Calculated properties

trigonal MoS2Se2Ti (P3m1), neutral sulfur on the selenium site (next to 3 Ti), supercell size: 24 atoms, reference: pure elements by PET-MAD-S 1.6 (machine-learned potential) (remark: doubtful: it includes the strain energy of another functional's geometry) → defect formation enthalpy ΔHf -0.39 eV
willemite-II N4Si3, neutral hydrogen in an interstitial position, supercell of 28 atoms, under nitrogen-rich conditions by PBEsol → defect formation enthalpy ΔHf 2.90 eV
trigonal B6N5P (P31m), neutral oxygen in an interstitial position, supercell size: 36 atoms, reference: pure elements by PBE (remark: doubtful: it includes the strain energy of another functional's geometry) → defect formation enthalpy ΔHf 3.97 eV
trigonal HfSSe3Zr (P3m1), neutral selenium on the sulfur site, (0001) biaxial strain ε = +0.75%, 24-atom cell, relative to the pure elements by PBE (remark: doubtful: it includes the strain energy of another functional's geometry) → defect formation enthalpy ΔHf 0.43 eV
orthorhombic InN4Sc3 (Pmmm), neutral nitrogen vacancy (site 2 of 3), supercell size: 32 atoms, reference: pure elements by r2SCAN (remark: doubtful: it includes the strain energy of another functional's geometry) → defect formation enthalpy ΔHf 2.84 eV
hexagonal FeIn2MnO6 (P-6m2), neutral oxygen vacancy (next to 3 Fe), supercell size: 30 atoms, reference: pure elements by PBE (remark: not the ground state) → defect formation enthalpy ΔHf 2.80 eV
trigonal Mo2SeTe3 (P3m1), neutral tellurium vacancy (site 2 of 3), supercell size: 24 atoms, reference: pure elements by SevenNet-0 (machine-learned potential) (remark: doubtful: it includes the strain energy of another functional's geometry) → defect formation enthalpy ΔHf 1.98 eV
BaSi2B2O8 (Pnma), neutral Si vacancy, Si-rich by r2SCAN → defect formation enthalpy ΔHf 13.32 eV
monoclinic Se4VZr (Pc), neutral native vanadium interstitial, supercell size: 24 atoms, reference: pure elements by AM05 (remark: doubtful: it includes the strain energy of another functional's geometry) → defect formation enthalpy ΔHf -0.40 eV
α-PtTi, neutral platinum on the titanium site, supercell of 32 atoms, under titanium-rich conditions by PET-OMAD-S (machine-learned potential) → defect formation enthalpy ΔHf 2.24 eV
monoclinic InN4ScY2 (C2/m), neutral indium vacancy, supercell size: 32 atoms, reference: pure elements by PBE (remark: doubtful: it includes the strain energy of another functional's geometry) → defect formation enthalpy ΔHf 4.56 eV
monoclinic Al2GaIn2P5 (Cm), neutral native aluminum interstitial, supercell size: 30 atoms, reference: pure elements by r2SCAN → defect formation enthalpy ΔHf 3.27 eV
orthorhombic Se8TaW3 (Pmm2), neutral selenium vacancy (site 3 of 4), supercell size: 24 atoms, reference: pure elements by PBE+D3(BJ) → defect formation enthalpy ΔHf 3.42 eV
monoclinic HgS3Se2Zn4 (Cm), neutral selenium on the sulfur site (site 3 of 3), supercell size: 30 atoms, reference: pure elements by PET-OMat-S+D3(BJ) (machine-learned potential) → defect formation enthalpy ΔHf 0.38 eV
trigonal Ge3Si2Sn (P3m1), neutral tin vacancy, supercell size: 24 atoms, reference: pure elements by PBEsol (remark: doubtful: it includes the strain energy of another functional's geometry) → defect formation enthalpy ΔHf 2.20 eV
Zr2CN (Pmmm), neutral N interstitial, under +3% of biaxial strain in the (100) plane ({110} on the underlying cubic axes), 32-atom cell, from the pure elements by PET-OMAD-S (machine-learned potential) → defect formation enthalpy ΔHf 1.64 eV
Ru, neutral lattice vacancy, supercell size: 36 atoms, reference: pure elements by PBEsol (remark: doubtful) → defect formation enthalpy ΔHf 3.06 eV
trigonal CdSn2Te3 (P-3m1), neutral tin on the cadmium site, supercell size: 24 atoms, reference: pure elements by r2SCAN (remark: doubtful) → defect formation enthalpy ΔHf 0.23 eV
Cu3Au-type MnNi3, neutral carbon in an interstitial position, supercell of 32 atoms, under nickel-rich conditions by PBEsol → defect formation enthalpy ΔHf 0.32 eV
monoclinic HfO4Sn (Cm), neutral tin vacancy (site 2 of 2), supercell size: 36 atoms, reference: pure elements by SevenNet-0+D3(BJ) (machine-learned potential) → defect formation enthalpy ΔHf 11.12 eV
cubic Be3LaN3 (Pm-3n), neutral nitrogen vacancy, nitrogen chemical potential at its upper limit by r2SCAN → defect formation enthalpy ΔHf 4.22 eV
hexagonal AlGa2N3 (P63mc), neutral hydrogen in an interstitial position, supercell size: 48 atoms, reference: pure elements by r2SCAN (remark: doubtful: it includes the strain energy of another functional's geometry) → defect formation enthalpy ΔHf 3.40 eV
KNbO3 (P4mm), neutral O vacancy (next to 1 Nb), 30-atom cell, from the pure elements by r2SCAN+D3(BJ) (remark: doubtful: it includes the strain energy of another functional's geometry) → defect formation enthalpy ΔHf 6.12 eV
monoclinic GeO6Si2 (C2), neutral germanium vacancy, supercell size: 36 atoms, reference: pure elements by PBE (remark: doubtful: it includes the strain energy of another functional's geometry) → defect formation enthalpy ΔHf 12.09 eV